Simulation summary

Calculations on CaCs2Te2 (space group #72) with LDA yield a conventional cell volume (20 atoms) of 907.1 Å³.
Calculations on AgInZn (space group #187) with HSE06 yield a unit cell volume of 59.14 Å³, a number of formula units Z of 1 and a volume per atom of 19.71 Å³.
Calculations on TaMn4Ni15 (space group P4/mmm) with r²SCAN yield a volume of the unit cell of 227.2 Å³ and a number of formula units Z of 1.
Calculations on BaGeIrSn (space group #129) with PBEsol yield a unit cell volume of 209.1 Å³ and a number of formula units Z of 2.
Calculations on NbP2 (space group #12) with PBEsol yield a volume of the conventional unit cell (Z = 4) of 187.4 Å³ and a volume per atom of 15.62 Å³.
With LDA, we obtain for SbP2 (space group P21/m) a conventional cell volume of 120.0 Å³ and a number of atoms in the cell of 6.
Calculations on MgSi2 (space group P4332) with r²SCAN yield a conventional cell volume of 231.2 Å³ and a number of atoms in the cell of 12.
Calculations on KYSiS4 (space group P21) with HSE06 yield a unit cell volume of 352.4 Å³ and a number of atoms in the cell of 14.